Crystal; Symmetry; System; Theory; Remark; Result; measured
Ir1 Ni1 Ru1; I4mm, tetragonal; in the RuNiCu lattice; r2SCAN meta-GGA; -; "mean distance to the nearest neighbour 2.540 Å; mean distance from the Ir site to its 12 nearest neighbours 2.578 Å"; -
Ce2 Se6 Tl1; Immm, orthorhombic; -; r2SCAN+rVV10; -; "plasma frequency 0.61 eV; rms Fermi velocity 0.84 ×10⁵ m/s; resistivity times mean free path 119 ×10⁻¹⁶ Ω m²; lowest plasma frequency 0.07 eV; highest plasma frequency 1.04 eV; resistivity times mean free path along best axis 40.3 ×10⁻¹⁶ Ω m²"; -
MgY contact to Si(111); -; -; r2SCAN with HSE06 band edges; this method failed its lab check; hole barrier 0.83 eV; -
beryllium hydroxide; P4_12_12, tetragonal; -; r2SCAN shifted to the HSE06 gap; -; "refractive index at long wavelengths 1.56; electronic permittivity 2.43; refractive index at 589 nm 1.57; birefringence at long wavelengths 0.003; birefringence at 589 nm 0.003; Abbe number 92"; Be(OH)2 (behoite (β), P212121): refractive index = 1.544 (mean or single listed index)
Cd1 Hg2 Mg1 S4; Pm, monoclinic; -; AM05; doubtful; "mean electronic relative permittivity 7.253; long-wavelength refractive index (mean over directions) 2.693"; -
2H-tungsten disulfide; -; -; HSE06 + SOC; -; undoped carriers of each sign (900 K) 7.3e+15 per cm³; -
In2 Ti1 Zn1; P4/mmm, tetragonal; in the ScZnIn2 lattice; DFT-LDA; doubtful; mean Fermi velocity 4.875 10⁵ m/s; -
Hf5 Rh4 Ti1; P4/mmm, tetragonal; -; r2SCAN-L; doubtful: it includes the strain energy of another functional's geometry; formation energy -0.7 eV per atom; -
F6 Fr1 Pt1; R-3m, rhombohedral; biaxially strained by +2% in the (0001) plane, cell otherwise fixed; r2SCAN meta-GGA; -; "mean distance to the nearest neighbour 2.078 Å; shortest distance from F to its first shell of neighbours 1.900 Å; longest distance from F to its first shell of neighbours 1.900 Å"; -
Li2 Mn1 O4 Ti1; I-4m2, tetragonal; -; r2SCAN+U; -; "quadrupole coupling size (Ti) 40.7 MHz; highest NQR line (Ti) 8.72 MHz"; -
Mg1 Pb3 Sn1 Te5; R3m, rhombohedral; -; SG4; doubtful; mean electron effective mass 0.17 electron masses; -
Cu1 La3 Zn3; Imm2, orthorhombic; -; r2SCAN meta-GGA; -; "elastic constant (C44) 23.0 GPa; elastic constant (C55) 2.7 GPa; elastic constant (C66) 21.9 GPa"; -
Rb2Mg2BiSb; P4mm; -; r2SCAN+rVV10; -; "nearest neighbours (Mg–Sb) 2.93 Å; nearest neighbours (Mg–Bi) 2.98 Å; nearest neighbours (Rb–Bi) 3.73 Å; nearest neighbours (Rb–Sb) 3.73 Å"; -
ZrSn2O4; P4/mmm; -; r2SCAN+rVV10; -; "density 5.09 g/cm³; energy above competing phases 118 meV/atom; cohesive energy 5.82 eV/atom"; -
Sb2 Se2 Te1; R-3m, rhombohedral; -; r2SCAN+rVV10; -; "layer electron affinity 4.58 eV; layer thickness between outermost nuclei 7.15 Å; layer strain when freed -0.5 %; layer spacing in the crystal 9.86 Å; shortest contact between layers 3.63 Å"; -
Ag1 F6 K1 Ni2; P4/mmm, tetragonal; -; r2SCAN+U; -; distance to the next valence band of its spin 0.00 eV; -